Computed values

NiAs-type platinum monobismuthide (10-10) (P63/mmc) was studied in r2SCAN, where its work function Φ equals 4.16 eV.
Within r2SCAN, BaMo2TeO9 (P21) (remark: signs depend on the cell's orientation) is found to have an ionic part of the EO coefficient r12 of 6.21 pm/V, an ionic part of the EO coefficient r32 of 5.32 pm/V, an ionic part of the EO coefficient r22 of 4.55 pm/V, an ionic part of the EO coefficient r61 of 4.52 pm/V, an ionic part of the EO coefficient r52 of -2.29 pm/V and an ionic part of the EO coefficient r43 of 1.32 pm/V.
diniobium nitride (Pnnm) was studied in r2SCAN, where its absolute value of the nuclear quadrupole coupling constant of nitrogen equals 0.058 MHz and its highest N NQR frequency equals 0.045 MHz.
Within r2SCAN+rVV10, AuRhTe2 (R-3m) is found to have a reflectivity (450 nm) of 43 %, a reflectivity (550 nm) of 44 %, a reflectivity (633 nm) of 43 % and a reflectivity (650 nm) of 42 %.
Within r2SCAN, LaAuZn2Si (Imm2) (on the lattice of LaAuZn2Ge) is found to have an electron-phonon coupling constant λ of 0.424 and a mean free path of electrons at 300 K of 7.726 nm.
Pt2Mo-type MoNi2 (Immm) was studied in OFR2, where its net spin moment equals 0.00 μB/atom.
Within r2SCAN, the (213) surface of ZrGaAl2 (I4/mmm) is found to have a surface formation energy of 1.65 J/m2.
Within r2SCAN, Ba3Al2Si2 (Immm) is found to have an imaginary part of the interband dielectric function at 0.5 eV of 6.8, an imaginary part of the interband dielectric function at 0.75 eV of 7.0, an imaginary part of the interband dielectric function at 1 eV of 11, an imaginary part of the interband dielectric function at 1.25 eV of 11, an imaginary part of the interband dielectric function at 1.5 eV of 11 and an imaginary part of the interband dielectric function at 2 eV of 12.
Ag2CdGeS4 (I-42m) was studied in r2SCAN, where its C11 equals 74.9 GPa, its C12 equals 56.3 GPa, its C13 equals 54.0 GPa, its C33 equals 77.7 GPa, its C44 equals 20.0 GPa and its C66 equals 25.3 GPa.
P-type transport in SrAg2MgF6 (P21/c) was studied in HSE06 + SOC (remark: The holes are so heavy that they may hop rather than move in bands, which the calculation assumes), where its largest ratio of power factor to scattering time at 300 K equals 7.5 ×10¹⁰ W/(m K² s), its largest ratio of power factor to scattering time at 600 K equals 6.6 ×10¹⁰ W/(m K² s) and its largest ratio of power factor to scattering time at 900 K equals 5.4 ×10¹⁰ W/(m K² s).
Within PBEsol+DMFT, TiFe3Tl2 (P4/mmm) is found to have a largest local d moment surviving at long times in the paramagnet of 2.193 μB and a max. d-shell μ_inst of 2.502 μB.
Er3ONS2 (C2/m) was studied in r2SCAN (remark: 4f levels left out), where its calculated energy band gap equals 2.62 eV.
In the lab, Sb5O7I (P21/c) shows an optical gap of 3.3 eV (2MC, single crystal, 298 K, optical absorption edge). Sb5O7I (P21/c) was studied in r2SCANh, where its calculated smallest direct gap equals 3.73 eV.
Within r2SCAN, LaAsO (011) (P21/m) (terminated by As over O) is found to have a surface formation energy of 0.51 J/m2.
Mg3Pt12Al (P4/mmm) was studied in r2SCAN (remark: metallic, and in good metals electrons carry most of the heat), where its bulk-to-shear modulus ratio equals 2.43, its longitudinal wave velocity equals 4.45 km/s, its transverse acoustic velocity equals 2.30 km/s, its Debye-averaged speed of sound equals 2.57 km/s, its Debye temperature θD equals 310 K and its κ_min equals 0.83 W/(m K).
Cs2UI4Br2 (P-1) was studied in r2SCAN+U, where its Vzz(Cs) equals -0.95 ×10²¹ V/m², its Cs-site field-gradient asymmetry parameter equals 0.41, its absolute value of the nuclear quadrupole coupling constant of cesium equals 0.079 MHz, its highest Cs NQR frequency equals 0.017 MHz, its Vzz(Br) equals 9.07 ×10²¹ V/m² and its Br-site field-gradient asymmetry parameter equals 0.50.
Cs2TlBaBr6 (P21/c) was studied in r2SCAN+rVV10, where its Vzz(Cs) equals -2.51 ×10²¹ V/m², its Cs-site field-gradient asymmetry parameter equals 0.65, its absolute value of the nuclear quadrupole coupling constant of cesium equals 0.208 MHz, its highest Cs NQR frequency equals 0.043 MHz, its Vzz(Tl) equals 2.88 ×10²¹ V/m² and its Tl-site field-gradient asymmetry parameter equals 0.82.
SnV3O9 (Cc) was studied in r2SCAN+U shifted to the HSE06 gap, where its refractive index n at 9° from [100] (λ = 589 nm) equals 2.37, its refractive index approximately perpendicular to (001) at a wavelength of 589 nm equals 2.79 and its b-axis refractive index at 589 nm equals 3.10.
Within r2SCAN, LiGa(CO3)2 (R-3) is found to have an absolute value of the nuclear quadrupole coupling constant of gallium of 1.67 MHz, a highest Ga NQR frequency of 0.837 MHz, a Vzz(C) of 3.01 ×10²¹ V/m², a C-site field-gradient asymmetry parameter of 0.00, a Vzz(O) of 12.7 ×10²¹ V/m² and an O-site field-gradient asymmetry parameter of 0.92.
Within r2SCAN on a learned potential's paths, K migration by the vacancy mechanism in KZnP (P63/mmc) (charge: 1, path: the easiest) is found to have a migration barrier of 0.70 eV.
Within r2SCAN+U, V2P2O7 (C2/m) is found to have a bulk-to-shear modulus ratio of 2.01, a longitudinal wave velocity of 7.79 km/s, a transverse acoustic velocity of 4.26 km/s, a Debye-averaged speed of sound of 4.75 km/s, a Debye temperature θD of 632 K and a κ_min of 1.8 W/(m K).
Ti3Cu5 (Fmmm) was studied in r2SCAN, where its μ0M equals 0.23 T and its spin polarization at EF equals 12 %.
Within r2SCAN, Ca4Pd3Ge (Pmm2) is found to have a formation energy from the elements of -0.68 eV atom⁻¹.
BaAl3Si (I4mm) was studied in r2SCAN, where its theoretical density equals 3.64 g/cc, its formation energy ΔEcp relative to the most competing phases equals 48 meV per atom, its cohesive energy (E_coh) equals 3.77 eV atom⁻¹ and its DOS(EF) equals 0.31 per eV per atom.